We ran HSE06@PBE on α-quartz BeF2 (P3121) and found that its calculated bandgap is 10.87 eV.
When a sheet of rhombohedral Bi2Se3 (R-3m) (1 layer) is calculated with PBEsol+D3, the cleaving energy is 0.46 J/m².